First-principles data

When orthorhombic AgCsO2 (Cmcm) is calculated with r²SCAN, the ΔHf is -0.8 eV atom⁻¹.